Simulation summary

* YSc2Ir in Pnma: r²SCAN mean Sc spin moment together with the spin it induces in its surroundings 0.14 Bohr magnetons
* Cr2N in I4_1/amd, #141: r²SCAN mean Cr spin moment together with the spin it induces in its surroundings 2.82 Bohr magnetons
* Ag2F8HgRu in P2/m, #10: r²SCAN mean Ru spin moment together with the spin it induces in its surroundings 2 Bohr magnetons
* Br9Cr2Cs3 in P6_3/mmc, #194: r2SCAN+U+rVV10 mean Cr spin moment together with the spin it induces in its surroundings 3 Bohr magnetons
* CrRh6Zn5 in Cmmm, #65: r²SCAN mean Cr spin moment together with the spin it induces in its surroundings 2.36 Bohr magnetons
* V(SO4)2 in C2/m: r2SCAN+U+rVV10 mean V spin moment together with the spin it induces in its surroundings 1 Bohr magnetons
* Ba2CoH6O6 in P2_1/c, #14: r2SCAN+U mean Co spin moment together with the spin it induces in its surroundings 3 Bohr magnetons
* MnRaS2 in Cmcm, #63: r²SCAN mean Mn spin moment together with the spin it induces in its surroundings 4.78 Bohr magnetons
* Ca3LiO6Os in R-3c, #167: r²SCAN mean Os spin moment together with the spin it induces in its surroundings 2.89 Bohr magnetons
* Rb2OsCl6 in I4/mmm: r2SCAN+rVV10 mean Os spin moment together with the spin it induces in its surroundings 2 Bohr magnetons
* FLi2O2V in C2/m, #12: r²SCAN mean V spin moment together with the spin it induces in its surroundings 1.83 Bohr magnetons
* Cr3FeZr2 in C2/m, #12: r²SCAN mean Fe spin moment together with the spin it induces in its surroundings 1.57 Bohr magnetons